Simulation summary

formula; symmetry; theory; result
Rb2Ho2NpSe6; C2/m; r2SCAN+rVV10; "volume of the unit cell 710.8 Å³; number of formula units Z 2; volume per atom 32.31 Å³"
PbV3Ge4; Amm2; DFT-PBE; cell volume V (16 atoms) 283.5 Å³
MgPt; P4/mmm; DFT (r2SCAN); volume of the conventional unit cell (2 atoms) 30.90 Å³
Ta4GeC2N; P-6m2; DFT (r2SCAN); "unit cell volume 101.0 Å³; number of formula units Z 1; volume per atom 12.62 Å³"
BaMnSb2; I4/mmm; MACE-MPA-0 (machine-learned potential); unit cell volume (16 atoms) 492.4 Å³
ZrNiGe half-Heusler; -; PBE0; "volume of the unit cell 199.3 Å³; number of atoms in the cell 12"
Na2MoO3(SeO3); P2_13; r2SCAN+U; cell volume (Z = 4) 579.6 Å³
MoP; Pnma; DFT-PBEsol; "unit cell volume 113.3 Å³; number of formula units Z 4; volume per atom 14.16 Å³"